r2SCAN with HSE06 band edges gives a Li substitutional on Ca in Ca2Sn (dicalcium stannide) (space group #62) (growth environment most conducive to this defect, lattice site 4c (0.16, 0.25, 0.57)) a defect formation energy at the valence band maximum (q = 0) of 0.23 eV and a defect formation energy at the valence band maximum (q = -1) of 0.24 eV. r2SCAN with HSE06 band edges gives Be on B's site in cubic BAs (space group F-43m) (in the growth that favours it most) a defect formation energy at the valence band maximum (q = 0) of 1.26 eV and a defect formation energy at the valence band maximum (q = -1) of 1.34 eV. r2SCAN with HSE06 band edges gives an As-on-P antisite in ordered ZnGeAs0.5P1.5 (space group #5) (growth environment most conducive to this defect, lattice site 4c (0.25, 0.26, 0.74)) a defect formation energy at the valence band maximum (q = 0) of 0.04 eV. r2SCAN+rVV10 with HSE06 band edges predicts that an Al substitutional on Be in BeCdSn2As4 (space group #82) (in the growth environment that most promotes this defect) (remark: further charges may be stable) has a defect formation energy at the valence band maximum (q = +1) of -0.34 eV and a defect formation energy at the valence band maximum (q = 0) of 0.49 eV. r2SCAN with HSE06 band edges predicts that interstitial Mg in LiNbO3-type MgTiO3 (space group R3c) (in the growth that favours it most) (remark: further charges may be stable) has a defect formation energy at the valence band maximum (q = +2) of -5.81 eV and a defect formation energy at the valence band maximum (q = +1) of -1.80 eV. r2SCAN with HSE06 band edges predicts that an Al substitutional on Mg in MgPdPt2O6 (space group #65) (at the chemical potentials of the host's decomposition phases) (remark: further charges may be stable) has a defect formation energy at the valence band maximum (q = +1) of 1.14 eV. r2SCAN with HSE06 band edges gives a N substitutional on O in triclinic CaSi2O5 (2i site, fractional coordinates 0.48, 0.28, 0.12, growth regime where this defect forms most readily) a defect formation energy at the valence band maximum (q = +2) of 0.33 eV, a defect formation energy at the valence band maximum (q = 0) of 2.55 eV and a defect formation energy at the valence band maximum (q = -1) of 4.57 eV. r2SCAN with HSE06 band edges gives a Sn substitutional on Bi in Bi6HfO8(PO4)2 (space group #5) (growth environment most conducive to this defect, lattice site 4c (0.01, 0, 0.35)) a defect formation energy at the valence band maximum (q = +1) of 0.01 eV, a defect formation energy at the valence band maximum (q = 0) of 1.94 eV and a defect formation energy at the valence band maximum (q = -1) of 3.93 eV. r2SCAN with HSE06 band edges gives interstitial H in parawollastonite (CaSiO3) (space group P21/c) (in the growth that favours it most) a defect formation energy at the valence band maximum (q = +1) of -2.31 eV, a defect formation energy at the valence band maximum (q = 0) of 3.18 eV and a defect formation energy at the valence band maximum (q = -1) of 6.71 eV. r2SCAN with HSE06 band edges gives H at an interstitial site in YAl7N8 (space group #8) (in the growth environment that most promotes this defect) a defect formation energy at the valence band maximum (q = +1) of -1.08 eV and a defect formation energy at the valence band maximum (q = -1) of 5.06 eV. r2SCAN with HSE06 band edges gives a Si vacancy defect in BaSrMgSi2O7 (space group #4) (2a site, fractional coordinates 0.44, 0.47, 0.6, growth limit where the defect forms most readily) a defect formation energy at the valence band maximum (q = +3) of 2.48 eV, a defect formation energy at the valence band maximum (q = +2) of 2.45 eV, a defect formation energy at the valence band maximum (q = +1) of 3.35 eV, a defect formation energy at the valence band maximum (q = 0) of 5.38 eV, a defect formation energy at the valence band maximum (q = -1) of 8.16 eV and a defect formation energy at the valence band maximum (q = -2) of 11.65 eV. r2SCAN+rVV10 with HSE06 band edges gives a Zr substitutional on Sc in Sc2GeSe4 (space group #227) (in the growth environment that most promotes this defect) (remark: further charges may be stable) a defect formation energy at the valence band maximum (q = +1) of 0.18 eV, a defect formation energy at the valence band maximum (q = 0) of 1.26 eV and a defect formation energy at the valence band maximum (q = -1) of 2.19 eV.